Formula & Symmetry & Theory & Reflectance (λ = 450 nm) [%] & Reflectance (λ = 550 nm) [%] & Reflectance (λ = 633 nm) [%] & Reflectance (λ = 650 nm) [%] \\
\hline
Cu$_3$AsS$_4$ & P$\bar{4}$3m, #215 & r2SCAN & 25 & 29 & 30 & 30 \\
YIn$_2$ & P6/mmm, #191 & r2SCAN & 55 & 60 & 57 & 56 \\